First-principles data

ordered InAs0.2Sb0.8 [Cm, No. 8], neutral indium on the antimony site (site 3 of 4), supercell size: 30 atoms, reference: pure elements by SevenNet-0 (machine-learned potential) -> formation energy E_f 0.78 eV